Simulation summary

Formula, Symmetry, Theory, Result
Sr2SO4F2, C2, HSE06, theoretical minimum direct band gap 7.46 eV
elpasolite YKCs2F6, -, HSE06, theoretical minimum direct band gap 8.91 eV
HgCsSF, C2/m, HSE06, theoretical minimum direct band gap 3.72 eV; theoretical density 4.63 g/cm3; energy relative to competing phases 42 meV per atom
LiNb3I8, P3m1, HSE06, theoretical minimum direct band gap 1.57 eV
AuCaH, P63/mmc, r2SCAN, theoretical minimum direct band gap 2.19 eV; theoretical E_g^SOC 0.93 eV
ZrGe2O6, P-31m, r2SCAN, theoretical minimum direct band gap 4.31 eV
HfMoO7Te, P21/m, HSE06, theoretical minimum direct band gap 5.24 eV
P5S, Imm2, HSE06, theoretical minimum direct band gap 2.21 eV